Cu2MnO5 (space group P-1) was studied in r²SCAN+U, where its cell volume V equals 197.3 Å³ and its number of formula units Z equals 2.
LiVB4 (space group P6/mmm) was studied in r2SCAN meta-GGA, where its cell volume V equals 50.70 Å³ and its number of atoms in the cell equals 6.
Within r2SCAN meta-GGA, monoclinic CaGe2O5 is found to have a unit cell volume (Z = 4) of 364.8 Å³.
CsGdZnTe3 (space group Cmcm) was studied in HSE06+D3, where its unit-cell volume (Z = 4) equals 817.7 Å³.